Calculations on LiCu5Br6 (P3m1) with DFT-HSE06 yield a calculated Eg^dir of 2.75 eV and a calculated band gap with SOC of 2.73 eV.

With r²SCAN+rVV10 with HSE06 band edges, we obtain for Zr_La in CuLa₃GeSe₇ (No. 173) (at the allowed chemical potentials that minimize its formation energy) a ΔHf (EF = E_VBM + Eg/2) of 1.05 eV.

With r²SCAN+rVV10, we obtain for hexagonal PtSn (10-10) on hexagonal Ti₂AlC (0001) a work of separation W_sep of 3.51 J/m^2, a minimum interfacial distance of 2.58 Å and a contact potential difference V_CPD of -0.27 eV.

Calculations on In₂Sb₄Te₉ (No. 8) with sX-LDA yield a calculated electronic band gap of 0.27 eV.

Calculations on SnIr₃Ca₂ (No. 166) with HSEsol yield a calculated electronic band gap of 0.00 eV.

With r²SCAN+D3(BJ), we obtain for TaSe₂ (No. 166) (+2.4% [1-100] uniaxial strain) a near-Fermi-level density of states (DOS, window half-width ≈ 0.2 eV) of 0.561 states/eV per atom, a Fermi-surface average of vF of 4.888 10⁵ m/s, an E(ε) − E(0) of 4.832 meV per atom and a uniaxial stress (tension positive) of 2.818 GPa.

With r²SCAN+rVV10, we obtain for Pbam Y4C5(010) on Pnma Ca2SiO4(100) a minimum interfacial distance of 2.30 Å and a dipole-induced potential shift at the interface of 3.05 eV.

Calculations on Ag2CuIBr2 (Cmc21) with r²SCAN+rVV10 shifted to the HSE06 gap yield a static index of refraction (electronic only) of 2.10, an electronic contribution to the dielectric constant of 4.39, a real refractive index (589 nm) of 2.25, a long-wavelength birefringence of 0.059, a refractive-index anisotropy at 589 nm of 0.076 and a threshold energy for direct absorption of 1 per micrometer of 2.25 eV.

Calculations on GaAg₁₅Mg₄ (No. 123) with DFT-r2SCAN yield a maximum ρλ over the transport axes of 10.7 ×10⁻¹⁶ Ω m².

Calculations on SnIr₂LaGe (No. 129) with DFT-r2SCAN yield a reflectivity at 450 nm of 45 %, a reflectivity at 550 nm of 45 %, a reflectivity at 633 nm of 51 % and a reflectivity at 650 nm of 52 %.

Calculations on SnVTeS₂Se (No. 8) with PBEsol+DMFT yield a maximum long-time d-shell magnetic moment in the paramagnetic phase of 1.198 μB, a largest equal-time local magnetic moment of any d shell of 2.106 μB and a ratio of the quasiparticle effective mass to the band mass of 2.071.

With DFT-r2SCAN, we obtain for Eu₆PoO₁₂ (No. 148) an oxygen 2p occupation number per atom of 4.8 and an occupied O 2p band centre relative to the VBM of -2.60 eV.